NaAg3Te4O14 [#12] by r²SCAN -> unit cell volume (44 atoms) 558.0 Å³
Hf2ZrTi2N5 [Imm2] by LDA -> unit cell volume (20 atoms) 210.4 Å³, volume per atom 10.52 Å³
NbSe2H [R3m] by rev-vdW-DF2 -> unit cell volume (hexagonal axes, 12 atoms) 201.5 Å³, volume per atom 16.79 Å³
In4Bi [P-3m1] by PET-OMat-S (machine-learned potential) -> unit cell volume (5 atoms) 144.6 Å³
CuC4N3 [#46] by SevenNet-0+D3(BJ) (machine-learned potential) (remark: doubtful: it relaxed to a cell whose proportions differ from the given one's by over 8%) -> unit cell volume (32 atoms) 455.9 Å³
MgZrO3 (magnesium zirconate) [#99] by SCAN -> unit cell volume 70.03 Å³, number of atoms in the cell 5
Ge5SnS5Se [#156] by r²SCAN (remark: doubtful: it relaxed to a cell whose proportions differ from the given one's by over 8%) -> unit cell volume 272.2 Å³, number of formula units Z 1
Na2S [Pnma] by PET-OMAD-S (machine-learned potential) -> unit cell volume (12 atoms) 253.1 Å³
CuInSe2 (copper indium diselenide) [#160] by GGA-PBEsol -> unit cell volume (hexagonal axes) 287.6 Å³, number of atoms in the cell 12, volume per atom 23.97 Å³
Sc4NO3 [#221] by AM05 -> unit cell volume 86.98 Å³, number of formula units Z 1
palladium tin phosphide Pd2SnP [#62] by r²SCAN -> unit cell volume (Z = 4) 284.3 Å³, volume per atom 17.77 Å³
Zn2B2O5 [Cm] by r²SCAN+rVV10 -> unit cell volume (18 atoms) 195.3 Å³, volume per atom 10.85 Å³
LiSiAsO5 [P321] by r²SCAN -> unit cell volume 170.9 Å³, number of atoms in the cell 16
K2Po5 [C2/m] by r²SCAN+rVV10 -> unit cell volume (14 atoms) 559.4 Å³
Mg4Ag3In [P4/mmm] by PET-OMAD-S (machine-learned potential) -> unit cell volume 149.4 Å³, number of formula units Z 1
wurtzite silver bromide by MACE-MPA-0+D3(BJ) (machine-learned potential) -> unit cell volume (4 atoms) 120.4 Å³, volume per atom 30.11 Å³